Simulation summary

## amorphous SiN<sub>1.333</sub>, Fe-for-Si substitution
HSE06 results
remark: this method missed its lab check in oxides; a learned potential made the glass
site-to-site standard deviation of the vertical transition level (-1 → -2) relative to the valence band maximum: 0.30 eV
site-to-site standard deviation of the vertical transition level (-2 → -1) relative to the valence band maximum: 0.31 eV

## Zn3Al2S6 (space group C2)
r²SCAN results
formation energy: -1.1 eV/atom

## MgSbSe<sub>2</sub>Br (space group C2/m)
r2SCAN+rVV10 results
V<sub>zz</sub> at the Sb nucleus: -19.0 ×10²¹ V/m²
EFG asymmetry parameter η at the Sb site: 0.04
Sb NQCC (absolute value): 250 MHz
highest Sb NQR frequency: 75.0 MHz
V<sub>zz</sub> at the Br nucleus: -10.3 ×10²¹ V/m²
EFG asymmetry parameter η at the Br site: 0.49

## Ca<sub>2</sub>NiIr<sub>3</sub> (space group R-3m), 193Ir Mössbauer spectroscopy
r²SCAN results
isomer shift at Ir nuclei with respect to a metallic Ir absorber: 1.52 mm/s

## Ag<sub>2</sub>BeSiSe<sub>4</sub>(1 1 0) surface (space group I-4), a half-occupied layer of AgBe termination above Se, from the bulk band edges
r²SCAN results
E<sub>vac</sub> − E<sub>VBM</sub>: 5.8 eV

## Ca6Ga2NF (space group Fm-3m)
r²SCAN results
density ρ: 3.01 g/cm^3

## Ta6IrSn (space group Pm-3)
r²SCAN results
CIELAB lightness: 84
a* value: 1
colour coordinate b*: 7
C* value in CIELAB color space: 7

## MgZrIrCu (space group F-43m)
PET-OMat-S (machine-learned potential) results
remark: without LO-TO splitting
maximum zone-center phonon frequency (no LO-TO splitting): 278 cm⁻¹

## AgTeO<sub>3</sub> (space group P2<sub>1</sub>/c)
r²SCAN results
n-type DOS effective mass: 1.1 mₑ
300 K effective density of conduction-band states N<sub>C</sub>: 2.8e+19 cm⁻³
energy of the next conduction band above the lowest one: 0.11 eV
effective mass (holes): 6.2 mₑ
m<sub>h</sub>* (DOS): 11 mₑ
effective valence band density of states (300 K): 9.3e+20 cm⁻³

## Mg<sub>2</sub>Pt<sub>3</sub>Zn (space group Cmmm)
r²SCAN results
V<sub>zz</sub> at the Zn nucleus: -2.10 ×10²¹ V/m²
EFG asymmetry parameter η at the Zn site: 0.04
Zn NQCC (absolute value): 6.19 MHz
highest Zn NQR frequency: 1.86 MHz

## C7H14O2Cl2 (space group P1)
r2SCAN+rVV10 results
Pugh ratio (K/G): 2.35
speed of sound (longitudinal): 4.00 km/s
sound velocity v<sub>T</sub> (shear mode): 2.09 km/s
average elastic wave velocity v<sub>m</sub>: 2.34 km/s
Debye temperature θ<sub>D</sub>: 330 K
minimum lattice thermal conductivity: 1.0 W/(m K)

## monoclinic As<sub>2</sub>Se<sub>3</sub>(010) with a monoclinic ZnWO<sub>4</sub>(110) overlayer
r2SCAN+rVV10 results
work of separation: 0.19 J/m2
shortest distance across the interface: 2.93 angstrom
interface dipole: 0.14 eV

## CdPo (space group F-43m)
PBEsol results
bulk modulus B<sub>0</sub>: 36 GPa

## YbAgO2 (space group R-3m), (01-15) surface, ending in half a plane of Ag over O
r²SCAN results
sphere-integrated magnetic moment of the topmost ytterbium atoms: 0.87 μ_B

## SrRhCu (space group Imma)
r²SCAN results
ħω_p (intraband, unscreened): 3.19 eV
minimum unscreened ħω_p over polarizations: 2.71 eV
lowest plasmon energy: 21.22 eV
−ε′/ε″ (633 nm): 0.16
solar energy absorption of an opaque layer: 42 %
fraction of daylight transmitted by a 10-nm-thick film: 25 %

## La2MgZn4Al3 (space group P-4m2)
r²SCAN results
single-crystal elastic constant C11: 134 GPa
single-crystal elastic constant C12: 29.0 GPa
single-crystal elastic constant C13: 48.6 GPa
single-crystal elastic constant C33: 111 GPa
single-crystal elastic constant C44: 54.3 GPa
single-crystal elastic constant C66: 47.6 GPa

## CaHf<sub>3</sub>N<sub>4</sub>(0 2 1) surface (space group Cmmm)
the study of a molecule's splitting in DFT (r2SCAN, on a path from the gas that only a learned potential relaxed) results
remark: on (021)
dissociative adsorption barrier of gas-phase H<sub>2</sub>O (r2SCAN): 0.00 eV

## K2SrBe2F8 (space group R-3m), holes
HSE06 + SOC results
remark: The holes are so heavy that they may hop rather than move in bands, which the calculation assumes
peak relaxation-time-normalized power factor at 300 K: 7.7 ×10¹⁰ W/(m K² s)
peak relaxation-time-normalized power factor at 600 K: 8.6 ×10¹⁰ W/(m K² s)
peak relaxation-time-normalized power factor at 900 K: 9.3 ×10¹⁰ W/(m K² s)

## SrVF6 (space group Fm-3m)
PBEsol results
lowest zone-center optical phonon frequency (negative if imaginary): 13.99 cm⁻¹

## Ag2PbPuCl8 (space group P-1)
r2SCAN+U results
hull distance: 34 meV/atom
density ρ: 4.63 g/cm^3

## Cd<sub>3</sub>TeSe<sub>2</sub> (space group Fdd2)
r2SCAN+rVV10 results
avg. Bader vol. (Cd): 22.9 Å³
avg. Bader vol. (Te): 43.2 Å³
avg. Bader vol. (Se): 34.9 Å³

## Y3Sc2S7 (space group C2/m)
r²SCAN results
fraction of daylight transmitted by a 10-nm-thick film: 88 %
bandwidth of hyperbolic dispersion: 0.68 eV
mean interband ε″ (800–2500 nm): 3.9

## GeSeS (space group P2<sub>1</sub>/c)
r2SCAN+rVV10 results
Ge RMS displacement per axis at 0 K: 0.045 angstrom
Se RMS displacement per axis at 0 K: 0.050 angstrom
S RMS displacement per axis at 0 K: 0.058 angstrom

## Hf<sub>3</sub>Rh<sub>2</sub>Ga<sub>3</sub> (space group P-62m)
r²SCAN results
reflectivity (450 nm): 52 %
reflectivity (550 nm): 55 %
reflectivity (633 nm): 58 %
reflectivity (650 nm): 57 %

## cubic ScAl<sub>3</sub>(100) with a cubic NdSb(100) overlayer
r2SCAN+rVV10 results
work of separation: 1.41 J/m2
shortest distance across the interface: 2.84 angstrom
Φ(film) − Φ(substrate): -0.44 eV

## ScHfIr4Si2 (space group Amm2)
r²SCAN results
per-atom electron population of the occupied Sc(3d) states: 1.9
occupied Sc 3d band centre relative to E<sub>F</sub>: -2.33 eV
per-atom electron population of the occupied Hf(5d) states: 3.1
occupied Hf 5d band centre relative to E<sub>F</sub>: -2.95 eV
per-atom electron population of the occupied Ir(5d) states: 8.0
occupied Ir 5d band centre relative to E<sub>F</sub>: -3.19 eV

## Ga<sub>2</sub>AlN<sub>3</sub> (space group Imm2), at T = 300 K
r²SCAN results
frequency below which phonons contribute 50% of κ<sub>L</sub>: 109 cm⁻¹
frequency below which phonons contribute 90% of κ<sub>L</sub>: 205 cm⁻¹

## Sn<sub>2</sub>Ge<sub>3</sub>Si<sub>3</sub> (space group R3m)
LDA results
remark: doubtful: it includes the strain energy of another functional's geometry
formation energy: 0.1 eV/atom

## Tl<sub>2</sub>SeCl<sub>4</sub>Br<sub>2</sub> (space group I4/mmm)
SCAN results
average electron effective mass: 0.57 mₑ

## tetragonal V<sub>3</sub>S(100)/cubic GaN(110) contact
r2SCAN+rVV10 with HSE06 band edges results
remark: this method failed a lab check: a barrier's change between two metals on one substrate
electron barrier height: 0.40 eV
hole barrier height: 2.60 eV

## NbMo<sub>2</sub>C (space group Cmcm)
r²SCAN results
lowest zone-center optical phonon frequency (negative if imaginary): 115.1 cm⁻¹

## ThCd<sub>2</sub>Sn (space group P4/mmm)
r²SCAN results
formation energy: -0.3 eV/atom